First-principles data

Bi$_2$O$_3$(SeO$_4$) (P1) | r2SCAN | electron mass (at 9° from c): 4.7 m_e | electron mass (at 15° from a): 11 m_e | electron mass (at 12° from the normal to the ac plane): 38 m_e
K$_2$NbI$_4$Br$_2$ (C2/m) | r2SCAN+rVV10 | electron mass (along b): 1.2 m_e | electron mass (along a): 1.8 m_e
Rb$_2$CrTiS$_4$ (Fddd) | r2SCAN+rVV10 | electron mass (along c): 1.1 m_e | electron mass (along a): 1.3 m_e | electron mass (along b): 3.0 m_e
HgS$_2$O$_6$F$_2$ (P$\bar{3}$) | r2SCAN+rVV10 | electron mass (in the ab plane): 1.0 m_e | electron mass (along c): 1.2 m_e
RbGdF$_4$ (P4/mmm) | r2SCAN | electron mass (in the ab plane): 19 m_e
K$_2$LiNbO$_4$ (C2/m) | r2SCAN | electron mass (along b): 0.57 m_e | electron mass (across that direction): 0.60 m_e
Rb2NaAgSe2 (Ibam) | r2SCAN+rVV10 | electron mass (along c): 0.23 m_e | electron mass (along b): 0.24 m_e | electron mass (along a): 0.24 m_e
Zn$_2$PdF$_6$ (P$\bar{3}$1m) | r2SCAN | electron mass (in the ab plane): 19 m_e | electron mass (along c): 40 m_e
Mn(OH)Br (C2/m) | r2SCAN+U+rVV10 | electron mass (at 10° from the normal to the ab plane): 0.34 m_e | electron mass (across that direction): 0.33 m_e
C$_{32}$H$_{26}$O$_2$ (P$\bar{1}$) | r2SCAN+rVV10 | electron mass (at 12° from a): 2.5 m_e | electron mass (at 4° from c): 10 m_e | electron mass (at 3° from the normal to the ac plane): 42 m_e
HgCd2NpO6 (R3) | r2SCAN | electron mass (in the ab plane): 1.9 m_e | electron mass (along c): 2.4 m_e
Ho$_3$InS$_6$ (Pnnm) | r2SCAN | electron mass (along c): 0.32 m_e | electron mass (along a): 0.60 m_e | electron mass (along b): 1.6 m_e
Sr$_2$ZnBr$_6$ (P2$_1$/c) | r2SCAN+rVV10 | electron mass (at 4° from c): 0.54 m_e | electron mass (along b): 0.56 m_e | electron mass (at 4° from the normal to the bc plane): 0.74 m_e
Pb$_3$O$_5$ (Cmce) | r2SCAN | electron mass (along c): 1.0 m_e | electron mass (along a): 1.4 m_e
C$_4$HCl$_2$NO$_2$ (P2$_1$/c) | r2SCAN+rVV10 | electron mass (normal to the ab plane): 1.6 m_e | electron mass (along b): 5.5 m_e | electron mass (along a): 7.1 m_e
Na3Cr3SnO8 (R-3m) | r2SCAN+U | electron mass (in the ab plane): 1.6 m_e | electron mass (along c): 10 m_e
Rb$_2$KCdCl$_5$ (Immm) | r2SCAN+rVV10 | electron mass (along a): 0.42 m_e | electron mass (along b): 0.51 m_e | electron mass (along c): 0.60 m_e
Na$_4$Sr$_2$GeP$_4$ (Cc) | r2SCAN+rVV10 | electron mass (at 3° from the normal to the bc plane): 0.24 m_e | electron mass (along b): 0.25 m_e | electron mass (at 3° from c): 0.52 m_e
Rb$_3$La$_2$PuTe$_6$ (C2/m) | r2SCAN+rVV10 | electron mass (along b): 9.7 m_e | electron mass (at 2° from a): 37 m_e
NaAgAl$_2$Te$_4$ (I$\bar{4}$) | r2SCAN+rVV10 | electron mass (in the ab plane): 0.18 m_e | electron mass (along c): 0.22 m_e
BaNb$_3$O$_7$N (Cm) | r2SCAN | electron mass (along b): 0.47 m_e | electron mass (along c): 0.98 m_e
Zr$_2$O(AsO$_4$)$_2$ (Cmce) | r2SCAN | electron mass (along a): 1.0 m_e | electron mass (along b): 1.2 m_e | electron mass (along c): 3.5 m_e
Sc2S3 (P-1) | r2SCAN | electron mass (at 28° from b): 0.63 m_e | electron mass (at 28° from the normal to the bc plane): 0.87 m_e
MnP$_4$O$_{11}$ (P$\bar{1}$) | r2SCAN+U | electron mass (at 15° from [1−10]): 0.54 m_e | electron mass (at 14° from [110]): 0.55 m_e | electron mass (at 13° from the normal to the ab plane): 0.56 m_e
Sr$_3$LaTi$_2$O$_8$ (P1) | r2SCAN+U | electron mass (at 7° from the normal to the ab plane): 1.3 m_e | electron mass (at 5° from a): 2.1 m_e | electron mass (at 5° from the normal to the ac plane): 4.4 m_e
YMnInTe3 (Pnma) | r2SCAN+rVV10 | electron mass (along a): 0.97 m_e | electron mass (along c): 2.2 m_e | electron mass (along b): 2.8 m_e
C$_{32}$H$_{34}$ (P$\bar{1}$) | r2SCAN+rVV10 | electron mass (at 22° from [111]): 4.2 m_e | electron mass (at 22° from [10−1]): 8.7 m_e | electron mass (at 14° from [1−11]): 25 m_e
C15H12N4O4 (P-1) | r2SCAN+rVV10 | electron mass (at 22° from [110]): 2.5 m_e | electron mass (at 8° from [10−1]): 7.3 m_e
ordered CuGa$_{0.5}$Al$_{0.5}$O$_5$As (P2$_1$) | r2SCAN | electron mass (along b): 15 m_e | electron mass (at 10° from the normal to the bc plane): 22 m_e | electron mass (at 10° from c): 39 m_e
BaAg$_2$S$_2$ (P$\bar{3}$m1) | r2SCAN | electron mass (in the ab plane): 0.22 m_e | electron mass (along c): 0.25 m_e
Ag$_2$GaBS$_4$ (I$\bar{4}$) | r2SCAN | electron mass (in the ab plane): 0.23 m_e | electron mass (along c): 0.22 m_e
Li$_4$BiScO$_6$ (C2) | r2SCAN | electron mass (at 9° from the normal to the bc plane): 0.64 m_e | electron mass (along b): 0.67 m_e | electron mass (at 9° from c): 1.2 m_e